Compound, Space group, Case, Functional, Remark, Result
HgBeTe2, I-42d, Hg on Te's site, HSE06, further charges may be stable, (0/+2) CTL above the VBM 0.83 eV; (0/+2) CTL below the CBM 1.08 eV; (-2/0) CTL above the VBM 1.43 eV; (-2/0) CTL below the CBM 0.48 eV
zircon-type HfSiO4, -, (Va_Hf–Va_O) defect complex, PBE0, -, (-2/0) CTL above the VBM 2.11 eV; (-3/-2) CTL above the VBM 5.16 eV
orthorhombic Tm3B5O12, Pmna, "C_O, 4g site at (0.25, 0.34, 0.25)", r²SCAN with HSE06 band edges, further charges may be stable; 4f levels left out, (+2/+4) CTL above the VBM 1.74 eV; (+2/+4) CTL below the CBM 5.43 eV; (+1/+2) CTL above the VBM 2.06 eV; (+1/+2) CTL below the CBM 5.11 eV; (0/+1) CTL above the VBM 2.64 eV; (0/+1) CTL below the CBM 4.53 eV
CaMg2N2, P-3m1, Mg vacancy, HSE06, -, (-2/-1) CTL above the VBM 0.88 eV; (-2/-1) CTL below the CBM 2.37 eV
orthorhombic SrY2O4, Cmcm, H_i, HSE06, -, (-1/+1) CTL above the VBM 4.04 eV; (-1/+1) CTL below the CBM 0.66 eV
Si, -, (N_Si–Ni_i) defect complex, r²SCAN, the host may rearrange around N_Si–Ni_i(0), (0/+1) CTL above the VBM -0.01 eV
Cu2HgO4, I41/a, Hg vacancy, r²SCAN with HSE06 band edges, further charges may be stable, (-2/0) CTL above the VBM 0.77 eV; (-2/0) CTL below the CBM 0.83 eV
trigonal ordered Ge0.75Si0.25O2, P3221, Ge_i, r²SCAN with HSE06 band edges, further charges may be stable, (+3/+4) CTL above the VBM 0.98 eV; (+3/+4) CTL below the CBM 4.87 eV; (+2/+3) CTL above the VBM 1.08 eV; (+2/+3) CTL below the CBM 4.77 eV; (0/+2) CTL above the VBM 3.24 eV; (0/+2) CTL below the CBM 2.61 eV
AgBiS2, R-3m, Bi on Ag's site, r²SCAN with HSE06 band edges, further charges may be stable, (+1/+2) CTL above the VBM 1.10 eV; (+1/+2) CTL below the CBM 0.00 eV; (0/+1) CTL above the VBM 1.11 eV; (0/+1) CTL below the CBM 0.00 eV
tetragonal ZnAl2Te4, I-4, Te_Zn, HSE06, further charges may be stable, (+1/+2) CTL above the VBM 0.15 eV; (+1/+2) CTL below the CBM 2.29 eV; (0/+1) CTL above the VBM 0.54 eV; (0/+1) CTL below the CBM 1.90 eV; (-2/0) CTL above the VBM 1.54 eV; (-2/0) CTL below the CBM 0.90 eV
quartz-type GeO2, -, (Si_Ge–Y_Ge) defect complex, PBE0, Si_Ge–Y_Ge can rearrange into a lower defect; the host may rearrange around Si_Ge–Y_Ge(+1); the host may rearrange around Si_Ge–Y_Ge(+2), (+1/+2) CTL above the VBM 0.88 eV
monoclinic Ba3Si4P6, P21/m, "S_P, 4f site at (0.29, 0.0, 0.18)", HSE06, -, (0/+1) CTL above the VBM 1.08 eV; (0/+1) CTL below the CBM 0.00 eV
trigonal ordered Mg0.5Hg0.5Se, P3m1, Se_Hg, r²SCAN+rVV10 with HSE06 band edges, further charges may be stable, (+1/+2) CTL above the VBM 0.29 eV; (+1/+2) CTL below the CBM 0.85 eV; (0/+1) CTL above the VBM 0.48 eV; (0/+1) CTL below the CBM 0.67 eV
MgSnN2, I-42d, O on N's site, r²SCAN with HSE06 band edges, -, (0/+1) CTL above the VBM 2.15 eV; (0/+1) CTL below the CBM 0.03 eV
tetragonal BaTiO3, P4mm, Fe on Ba's site, r²SCAN with HSE06 band edges, "By its imaginary polar vibration the perfect crystal would distort at 0 K, and these numbers are for the undistorted form", (+1/+2) CTL above the VBM 1.05 eV; (+1/+2) CTL below the CBM 2.26 eV; (0/+1) CTL above the VBM 2.20 eV; (0/+1) CTL below the CBM 1.11 eV
pyrochlore Tm2Ti2O7, -, O_i, r²SCAN with HSE06 band edges, further charges may be stable; 4f levels left out, (-2/0) CTL above the VBM 1.05 eV; (-2/0) CTL below the CBM 3.36 eV
GeO, Pca21, interstitial O, HSE06, further charges may be stable, (-2/0) CTL above the VBM 1.49 eV; (-2/0) CTL below the CBM 1.22 eV
monoclinic YSiSe3, P21/c, Va_Si, r²SCAN with HSE06 band edges, further charges may be stable, (-4/-3) CTL above the VBM 2.39 eV; (-4/-3) CTL below the CBM 0.33 eV
CaYCuTeSe2, Cmcm, interstitial H, HSE06, -, (-1/+1) CTL above the VBM 0.86 eV; (-1/+1) CTL below the CBM 0.60 eV
Ti2Ir2BiAs, Pm, "Ti vacancy, site 1b at 0.61 0.5 0.88", r²SCAN with HSE06 band edges, further charges may be stable, (0/+1) CTL above the VBM 0.28 eV; (0/+1) CTL below the CBM 0.96 eV; (-1/0) CTL above the VBM 0.30 eV; (-1/0) CTL below the CBM 0.94 eV; (-4/-3) CTL above the VBM 0.56 eV; (-4/-3) CTL below the CBM 0.68 eV
orthorhombic Ti3GeO8, C222, "F_O, crystallographic site 8l, atomic coordinates 0.25, 0.46, 0.75", HSE06, further charges may be stable, (0/+1) CTL above the VBM 3.74 eV; (0/+1) CTL below the CBM 0.22 eV
defect zincblende Si3P4, -, Si_P, HSE06, -, (0/+1) CTL above the VBM 0.50 eV; (0/+1) CTL below the CBM 0.52 eV
orthorhombic Ba2Si5N8, Pmn21, H_i, r²SCAN with HSE06 band edges, -, (-1/+1) CTL above the VBM 2.62 eV; (-1/+1) CTL below the CBM 1.51 eV
monoclinic ZrO2, P21/c, Pb on Zr's site, DD-RSH-CAM, -, (-2/0) CTL above the VBM 3.67 eV; (-2/0) CTL below the CBM 2.60 eV
monoclinic Tl3Cu3Ta2S8, C2, Cu_Ta, r²SCAN+rVV10 with HSE06 band edges, -, (-4/-3) CTL above the VBM 1.91 eV; (-4/-3) CTL below the CBM 0.71 eV
DyMoO4Cl, C2/m, Zr on Dy's site, r²SCAN with HSE06 band edges, further charges may be stable; 4f levels left out, (0/+1) CTL above the VBM 2.38 eV; (0/+1) CTL below the CBM 1.42 eV
chalcopyrite CuAlSe2, -, Va_Se, r²SCAN with HSE06 band edges, -, (0/+2) CTL above the VBM 0.47 eV; (0/+2) CTL below the CBM 1.81 eV; (-1/0) CTL above the VBM 1.59 eV; (-1/0) CTL below the CBM 0.69 eV; (-2/-1) CTL above the VBM 2.12 eV; (-2/-1) CTL below the CBM 0.16 eV
monoclinic TiAs2O7, C2/c, Mo_As, r²SCAN with HSE06 band edges, further charges may be stable, (0/+1) CTL above the VBM 3.76 eV; (0/+1) CTL below the CBM 0.82 eV
half-Heusler TaRuSb, -, O_Sb, r²SCAN with HSE06 band edges, further charges may be stable, (-1/0) CTL above the VBM 0.58 eV; (-1/0) CTL below the CBM 0.72 eV; (-3/-1) CTL above the VBM 1.09 eV; (-3/-1) CTL below the CBM 0.20 eV
orthorhombic MgGeN2, -, "C_N, Wyckoff site 4a, x = 0.1, y = 0.14, z = 0.41", r²SCAN with HSE06 band edges, -, (0/+1) CTL above the VBM 0.68 eV; (0/+1) CTL below the CBM 3.46 eV; (-1/0) CTL above the VBM 2.00 eV; (-1/0) CTL below the CBM 2.14 eV
orthorhombic Sr2ZnS3, Pnma, "Zn_Sr, 4c site (0.24, 0.25, 0.96)", HSE06, -, (0/+2) CTL above the VBM 0.46 eV; (0/+2) CTL below the CBM 2.91 eV; (-1/0) CTL above the VBM 2.86 eV; (-1/0) CTL below the CBM 0.52 eV; (-2/-1) CTL above the VBM 3.15 eV; (-2/-1) CTL below the CBM 0.22 eV
NbOF3, Cmcm, interstitial O, r²SCAN+rVV10 with HSE06 band edges, -, (+1/+2) CTL above the VBM 0.79 eV; (+1/+2) CTL below the CBM 3.25 eV; (0/+1) CTL above the VBM 1.89 eV; (0/+1) CTL below the CBM 2.15 eV; (-2/0) CTL above the VBM 2.95 eV; (-2/0) CTL below the CBM 1.09 eV